Formula	Method	Interlayer adhesion energy [meV/Å^2]	Interlayer distance [Å]	Interfacial dipole [eV]
BiTeBr on SiH	r²SCAN+rVV10	6.93	2.74	-0.00469
monolayer Mo$_{0.75}$W$_{0.25}$Se$_2$ stacked on monolayer SnS	r²SCAN+rVV10	19.45	3.376	0.034
ZrSeS on GaSe	r²SCAN+rVV10	12.9	3.43	0.102
monolayer MoTeS stacked on monolayer MoTe$_2$	r²SCAN+rVV10	17.9	3.57	0.211
monolayer CdCl$_2$ stacked on monolayer BiClTe	r²SCAN+rVV10	9.46	3.55	-0.0519